Calculated properties

When C15H10CdO6 (P2/c) is calculated with r2SCAN+rVV10, the energy above hull is 177 meV/atom, the cohesive energy is 5.33 eV/atom and the density is 2.16 g/cm³.